DFT results

Task: estimate the DFT-r2SCAN result for rubidium niobate in No. 186.
Answer: unit-cell volume 302.6 Å³ and number of formula units Z 4

Q: What does DFT-r2SCAN give for Ba3Pd2Sn7 in Cmmm?
A: The unit-cell volume is 694.1 Å³ and the number of formula units Z is 2.

Task: estimate the PET-OMat-S (machine-learned potential) result for Si2CGe in No. 156.
Answer: unit-cell volume 122.8 Å³ and number of formula units Z 2

Task: estimate the DFT-r2SCAN result for ScBr2I in No. 63.
Answer: unit-cell volume 546.3 Å³, number of atoms in the cell 16 and volume per atom 34.14 Å³